Compound	Space group	Method	Vibrational free energy (50 K) [meV/atom]	Vibrational free energy (100 K) [meV/atom]	Vibrational free energy (200 K) [meV/atom]	Vibrational free energy (298 K) [meV/atom]	Vibrational free energy (600 K) [meV/atom]	Vibrational free energy (1000 K) [meV/atom]
InTeBr	P21/c, #14	r2SCAN+rVV10	17	8	-25	-69	-249	-547
GdCuO2	P63/mmc, #194	r²SCAN	52	49	34	10	-100	-304
α-BeH2	Ibam	r²SCAN	184	184	182	176	140	54
C8H10BrNO	P-1, #2	r2SCAN+rVV10	219	218	212	203	156	59
PbLa3VO8	Cmcm, #63	r²SCAN	56	53	40	18	-86	-281
LaZnAsO	R-3m, #166	r²SCAN	35	32	14	-14	-142	-371
NZP-type KZr2(AsO4)3	-	r²SCAN	71	69	57	38	-56	-234
Bi2CuO4	I4cm, #108	r²SCAN	55	51	38	16	-90	-287
Ti5Si3	P63/mcm, #193	r²SCAN	50	49	39	21	-76	-261
rock-salt TbN	-	r²SCAN	49	47	34	12	-94	-292
ZnIr2Te4	Fd-3m, #227	r2SCAN+rVV10	26	22	1	-32	-175	-425